Simulation summary

With DFT-r2SCAN, we obtain for Li7VAl7Si8 [F-43m] a net magnetic moment μ of 0.00 Bohr magnetons per atom.
Calculations on BiTaO4 [C2/c] with DFT-HSE06 (remark: without LO-TO splitting) yield a highest-frequency Γ mode without LO–TO splitting of 915 1/cm.
Calculations on Y2Ru4IrB4 [Fmmm] with DFT-r2SCAN (remark: metallic, and in good metals electrons carry most of the heat) yield a bulk modulus divided by modulus of rigidity of 2.31, a longitudinal sound velocity of 5.97 km s⁻¹, a transverse wave speed c_T of 3.13 km s⁻¹, a mean acoustic wave velocity of 3.50 km s⁻¹, a Debye temperature T_D of 436 K and a minimum lattice thermal conductivity κ_min of 1.2 W/(m·K).
With r²SCAN+U and HSE06, we obtain for Ca3CoNb2O9 [P21/c] an ε_s of 29.1. Measurements on Ca3CoNb2O9 (phase not stated) find a static permittivity of 29 (ceramic, at microwave frequency).
Calculations on Fm-3m YSe(100) on I4/mmm TiAl3(001) with r²SCAN+rVV10 yield a separation work of 1.58 J/m2, a shortest nearest-neighbour distance across the interface of 2.63 Å and a contact potential difference Φ(film) − Φ(substrate) of -1.59 eV.
With HISS, we obtain for La2Pt4Ga3Si [P-4m2] a density of electronic states g(E) within roughly 0.4 eV on either side of the Fermi level of 0.433 states/eV per atom.
Calculations on MnAlO(PO4) [P21/c] (temperature: 300 K) with r²SCAN+U yield a frequency ω at which the normalized cumulative κ_L of 100 nm grains reaches 50% of 78 1/cm and a frequency ω at which the normalized cumulative κ_L of 100 nm grains reaches 90% of 228 1/cm.
Calculations on BiFeIrO6 [P-31c] with DFT-r2SCAN yield an on-site magnetic moment m_Ir of 0.44 Bohr magnetons.
With PET-OMat-S (machine-learned potential), we obtain for Li2SnSSe2 [Imm2] a lowest zone-center optical phonon frequency (negative if imaginary) of 52.39 1/cm.
With PET-OMat-S (machine-learned potential), we obtain for SrCu2SiTe4 [I222] (remark: without LO-TO splitting) a highest-frequency Γ mode without LO–TO splitting of 339 1/cm.
With DFT-r2SCAN, we obtain for CaYPuO6 [P-31c] a basal-plane hole effective mass of 12 m0 and a hole eff. mass (c direction) of 2.3 m0.
Calculations on the (001) surface of Ca2PtRhO6 [C2/m] (top layer CaO, then O and, on the other side, top layer O, then Pt) with DFT-r2SCAN yield an average surface energy of the two slab faces of 1.68 J/m2 and an average isotropic surface stress (positive = tensile) of -0.6 N/m.
Calculations on LiI·2H2O [P-1] with r²SCAN + SOC yield an E_g (r2SCAN+SOC) of 4.23 eV.
Calculations on the (101) surface of KIn2Bi3 [P-421m] with r²SCAN+rVV10 yield a work function of 3.97 eV.
With DFT-r2SCAN, we obtain for NdCo9Si4 [I4/mcm] a Nd 5d PDOS per atom integrated over occupied states of 2.4, a normalized first moment of the occupied Nd 5d projected density of states about E_F of -3.01 eV, a Co 3d PDOS per atom integrated over occupied states of 7.9, a normalized first moment of the occupied Co 3d projected density of states about E_F of -2.39 eV, a Si 3p PDOS per atom integrated over occupied states of 3.1 and a normalized first moment of the occupied Si 3p projected density of states about E_F of -4.35 eV.
Calculations on Hf2Cr3Co [C2/m] with DFT-r2SCAN yield an absolute value of the spin moment μ_S at the Hf site (SOC included) of 0.18 Bohr magnetons, an absolute value of the spin moment μ_S at the Cr site (SOC included) of 2.14 Bohr magnetons, an absolute value of the spin moment μ_S at the Co site (SOC included) of 1.11 Bohr magnetons and a total spin moment (SOC included) of 2.64 μB per formula unit.
With DFT-r2SCAN, we obtain for Ca8Au2In [C2/m] a Ca 3d PDOS at E_F (states/eV/Ca atom) of 0.47, an Au 5d PDOS at E_F (states/eV/Au atom) of 0.026, an In 5s PDOS at E_F (states/eV/In atom) of 0.015 and an In 5p PDOS at E_F (states/eV/In atom) of 0.71.
Calculations on LaScTcO6 [C2] with DFT-r2SCAN yield a J_s of 0.097 T.
Calculations on B4As3P [P-43m] with AM05 yield a K_0 of 147 GPa.
With DFT-PBEsol, we obtain for Sr3Lu4O9 [R3] an electron effective mass m* of 0.39 m0.
Calculations on Ag2S3 [Fdd2] with DD-r²SCANH with spin-orbit coupling yield an offset of the lowest direct gap above the band gap computed with DD-r²SCANH of 0.06 eV.
Calculations on In2TeS2 [I41md] (temperature: 600 K) with r²SCAN+rVV10 yield a κ_ph of 0.81 W/(m·K), a κ_lat without phonon-isotope scattering of 0.81 W/(m·K), a lattice thermal conductivity κ_L for 100 nm grains of 0.61 W/(m·K), a lattice contribution to the thermal diffusivity of 0.62 mm²/s, a C_V per unit volume of 1.31 MJ/(m³ K) and a specific-heat-weighted anharmonic phonon linewidth in percent of frequency of 4.9.
With DFT-r2SCAN, we obtain for BaSr3Mg2SbAs3 [Cm] (remark: doubtful) an ε_s of 14.7.
Calculations on HfSc2B6 [P6/mmm] with MS2 yield an atomic volume of 9.9 Å^3/atom.
Calculations on C2H6Ag2N12 [C2/c] with r²SCAN + SOC (remark: The undoped crystal's own electrons and holes change the coefficient by 10 μV/K or more up to 10¹⁸ per cm³ at 600 K and up to 10¹⁹ at 900 K, and the second set's often at heavier doping and lower temperature too. Those values hang on the gap, and on giving electrons and holes the same relaxation time. r2SCAN usually makes a gap too narrow. HSE06 gives these bands a gap of 1.70 eV) yield a Seebeck coefficient S (undoped, DOS scattering, 600 K) of 666 μV/K and a Seebeck coefficient S (undoped, DOS scattering, 900 K) of 460 μV/K.
Calculations on BaMg9Rh2 [I41/amd] with DFT-r2SCAN yield an unscreened free-carrier plasma energy ħω_p of 3.05 eV, a minimum unscreened plasma energy over polarizations of 2.95 eV, a lowest plasmon energy ħω_pl of 10.39 eV, a LSPR quality factor −ε′/ε″ (λ = 633 nm) of 0.70, a percentage of solar radiation absorbed by an opaque slab of 30 % and a visible light transmission (VLT) through a 10 nm film of 30 %.
Calculations on Ti2AuNi3Al2 [P-4m2] with DFT-r2SCAN yield a crystal density of 8.025 g/cm3, an average nearest-neighbor distance ⟨d_NN⟩ of 2.564 Å, a cell length a of 4.167 Å, a lattice parameter c of 6.230 Å and a mean Au-site bond distance (CN = 8) of 2.665 Å.
Calculations on conduction-band electrons in BaCu2SnS4 [C2] with HSE06 + SOC yield a maximum S²σ/τ at 300 K of 2.5 ×10¹⁰ W/(m K² s), a maximum S²σ/τ at 600 K of 6.2 ×10¹⁰ W/(m K² s) and a maximum S²σ/τ at 900 K of 10 ×10¹⁰ W/(m K² s).
With DFT-r2SCAN, we obtain for Zr2Zn3 [Cmcm] a Zn–Zn nearest-neighbor distance of 2.44 Å and a first-neighbor distance r(Zr–Zn) of 2.88 Å.
With DFT-r2SCAN, we obtain for Ba2Pt4Sb3As [P-4m2] an abs. cross section per particle volume (small sphere in water, 400–700 nm) of 24 μm²/μm³ and an abs. cross section per particle volume (small sphere in water, 700–1350 nm) of 7.3 μm²/μm³.
With r²SCAN+rVV10, we obtain for Li4Ba3Sb4 [Immm] an atomic volume of 28.6 Å^3/atom.
Calculations on CaSc4Pt5 [P4/mmm] with DFT-r2SCAN yield an imaginary part of the dielectric constant due to interband transitions at 3 eV of 3.3 and an imaginary part of the dielectric constant due to interband transitions at 5 eV of 15.